Crystal; Space group; Functional; Result
Pm₃MgAlS₇; #173; r2SCAN meta-GGA; "cell volume V (24 atoms) 528.2 Å³; volume per atom 22.01 Å³"
LuSbO₄; #13; r2SCAN meta-GGA; "cell volume V 149.2 Å³; number of formula units Z 2"
ordered Cd₀.₅Zn₀.₅Se; #160; DFT (PBEsol); "cell volume V (hexagonal axes) 302.8 Å³; number of atoms in the cell 12"
MgRh₄Al₃; #229; r2SCAN meta-GGA; "cell volume V 215.8 Å³; number of formula units Z 2; volume per atom 13.49 Å³"
Ti₄InGeC₂; #187; r2SCAN meta-GGA; cell volume V (8 atoms) 113.3 Å³
Ta₃WTe₂S₆; #44; rev-vdW-DF2; "cell volume V 503.8 Å³; number of formula units Z 2"
Sc₁₁Ir₄; #225; r2SCAN meta-GGA; "cell volume V 2380 Å³; number of formula units Z 8; volume per atom 19.83 Å³"
Sc6YGaO12; R-3; HSE06 hybrid DFT; "cell volume V (hexagonal axes) 718.4 Å³; number of atoms in the cell 60"